Calculated properties

monoclinic In₂Al₂N₃As (No. 6) / DFT-r2SCAN / wavenumber of the lowest-lying optical phonon at the Brillouin zone centre (negative if imaginary) 62.49 cm-1